First-principles data

## Pb2HfTiO6 (space group Pmm2)
r2SCAN results
volume of the conventional unit cell: 136.0 Å³
number of formula units Z: 1

## Ti₂ZrMoC₄ (space group P2/m)
PET-MAD-S 1.6 (machine-learned potential) results
volume of the conventional unit cell: 87.01 Å³
number of formula units Z: 1